First-principles data

At the r²SCAN level, the Ca-Mg-Pd compound Ca3MgPd4 in #123 shows a CIELAB lightness L* of 84, a colour parameter a* of 4, a b* coordinate in CIELAB colour space of 13 and a C* of 13.

At the r²SCAN level, Ba2LaC10O3 in Pmm2 shows a mass per unit volume of 4.23 g/cc, a formation energy with respect to competing phases of 7 meV/atom, a cohesive energy per atom of 6.91 eV atom⁻¹ and a DOS at the Fermi level of 0.18 per eV per atom.

At the r²SCAN level, Sr2PdPt3Ga4 in P-4m2 shows an average atomic basin volume of strontium from Bader analysis of 17.9 Å3, an average atomic basin volume of palladium from Bader analysis of 21.1 Å3, an average atomic basin volume of platinum from Bader analysis of 26.7 Å3 and an average atomic basin volume of gallium from Bader analysis of 15.2 Å3.

At the Ziman's formula (on r²SCAN's electron-phonon coupling, with PBEsol's spin-orbit correction) level, hafnium palladium germanide (Hf3Pd4Ge4) in #71 shows a temperature coefficient of resistivity (TCR) due to electron-phonon scattering at 300 K of 0.353 % per K.